According to r2SCAN+U+rVV10, Cs2WCl2F4 (space group C2/m) has an electron effective mass m* of 25.00 m0.
At the r2SCAN+rVV10 level, ErTe6Tl3Tm2 (space group C2/m, No. 12) shows an electron effective mass m* of 0.52 m0.
At the r2SCAN+rVV10 level, C13H14BClN4O4 (space group P-1) shows an electron effective mass m* of 6.30 m0.
At the r²SCAN level, BaHfOS2 (space group P4/mmm, No. 123) shows an electron effective mass m* of 0.31 m0.
At the r2SCAN+rVV10 level, K2AgYbCl6 (space group R-3m) shows an electron effective mass m* of 5.90 m0.
According to r2SCAN+rVV10, C16H18O8Zn (space group C2, No. 5) has an electron effective mass m* of 9.10 m0.
At the r²SCAN level, Ba3CO5 (space group I4/mcm, No. 140) shows an electron effective mass m* of 0.78 m0.
According to rev-vdW-DF2, Cl6InTl (space group C2, No. 5) (-3.6% biaxial strain parallel to (001)) has an electron effective mass m* of 0.64 m0.
According to HSE06, sodium hexafluorotantalate (space group P42/mcm, No. 132) (remark: doubtful) has an electron effective mass m* of 6.40 m0.
At the r²SCAN level, F2HMgRb (space group P4/mmm, No. 123) shows an electron effective mass m* of 0.84 m0.
According to r²SCAN, AgAsNa2 (space group Cmcm, No. 63) has an electron effective mass m* of 0.30 m0.
At the r2SCAN+rVV10 level, K2ZrCl4F2 (space group C2/m) shows an electron effective mass m* of 2.40 m0.
According to r2SCAN+rVV10, lead monotelluride (space group P63/mmc, No. 194) has an electron effective mass m* of 0.13 m0. When PbTe (halite, Fm-3m) is measured, the electron mass is 0.21 m_e (density-of-states).
At the WC level, Al3As3GaSb (space group Cm, No. 8) shows an electron effective mass m* of 0.26 m0.
According to r²SCAN, KCu4MgV3O13 (space group P21/m) has an electron effective mass m* of 18.00 m0.
At the HSE06 level, S3SnSr2 (space group C2/c, No. 15) shows an electron effective mass m* of 0.38 m0.